V4O5F7 in P1
functional: r2SCAN+U
energy above the convex hull: 12 meV/atom
density: 3.50 g/cc

Ca1 Fe1 O5 Sb1 in C2/c
functional: r2SCAN+U
energy above the convex hull: 42 meV/atom
density: 4.73 g/cc
ΔH_f (incl. SOC): -2.172 eV atom⁻¹

C₇H₆CuIN₄ in P1̄
functional: r2SCAN+rVV10
energy above the convex hull: 237 meV/atom
cohesion energy: 4.87 eV atom⁻¹
density: 2.56 g/cc
ΔH_f (incl. SOC): 0.017 eV atom⁻¹

ZnPuF5 in C2/c
functional: r2SCAN
energy above the convex hull: 97 meV/atom
cohesion energy: 4.71 eV atom⁻¹
density: 6.09 g/cc
ΔH_f (incl. SOC): -3.388 eV atom⁻¹